Simulation summary

| formula | space group | method | result |
|---|---|---|---|
| VBr4 (vanadium tetrabromide) | #215 | r2SCAN+U+rVV10 | cell volume (5 atoms) 167.5 Å³ |
| MoAs | P63/mmc | LAK | cell volume 66.50 Å³; number of atoms in the cell 4 |
| In4 Ir1 Sc5 | #123 | r2SCAN | cell volume (10 atoms) 212.5 Å³ |
| Co2 Fe1 Ni2 Pt1 | #8 | PBEsol | cell volume (Z = 4) 273.1 Å³ |
| Zn2SeTe | R3m | Stillinger-Weber (force field) | cell volume (hexagonal axes) 307.7 Å³; number of atoms in the cell 12 |
| Ge1 O4 Ti1 | #65 | SevenNet-0 (machine-learned potential) | cell volume (Z = 2) 123.0 Å³ |
| In2 Mg1 Sr2 | #127 | r2SCAN | cell volume 334.2 Å³; number of atoms in the cell 10 |
| Ge1 Ni1 Pt2 | #69 | r2SCAN | cell volume 443.8 Å³; number of atoms in the cell 32; volume per atom 13.87 Å³ |
| Au2 Br1 I1 | #12 | r2SCAN+D4 | cell volume (16 atoms) 498.7 Å³; volume per atom 31.17 Å³ |
| tetragonal strontium disilicide | - | PBEsol | cell volume 264.3 Å³; number of formula units Z 4 |
| Ge17 N18 Ta1 Zr36 | #187 | PBEsol | cell volume 1117 Å³; number of atoms in the cell 72 |
| MgPdGa | P-62m | r2SCAN | cell volume (9 atoms) 145.7 Å³ |
| Ag2 Si3 Y2 | #63 | r2SCAN | cell volume (28 atoms) 536.8 Å³; volume per atom 19.17 Å³ |
| Hf4 N2 S1 Zn1 | #187 | PBEsol | cell volume (Z = 1) 116.6 Å³ |
| CaMnO3 (calcium manganate) | #221 | r2SCAN+rVV10 | cell volume (Z = 1) 51.15 Å³; volume per atom 10.23 Å³ |
| ScWN3 | P21/m | LDA | cell volume 128.9 Å³; number of formula units Z 2; volume per atom 12.89 Å³ |
| thortveitite-type indium germanate | - | r2SCAN | cell volume 285.3 Å³; number of atoms in the cell 22 |
| Au2 Ba1 Mg1 | #166 | AM05 | cell volume (hexagonal axes, Z = 3) 316.8 Å³ |
| Rb1 Rh1 Te2 | #160 | PET-MAD-S 1.6+D3(BJ) (machine-learned potential) | cell volume (hexagonal axes) 343.0 Å³; number of atoms in the cell 12 |
| Ge2 Pd1 Pt3 Si2 | #6 | PET-OMAD-S (machine-learned potential) | cell volume (8 atoms) 123.6 Å³; volume per atom 15.45 Å³ |
| Ag1 Al2 Cu3 Ga2 Te8 | #5 | PBEsol | cell volume 881.6 Å³; number of formula units Z 2 |
| N6 Zr5 | #12 | r2SCAN+rVV10 | cell volume 281.8 Å³; number of atoms in the cell 22 |
| Y2PdCuAl4 | Amm2 | r2SCAN | cell volume (16 atoms) 296.3 Å³ |
| pyrite FeS2 | Pa-3 | PBE | cell volume (Z = 4) 159.0 Å³ |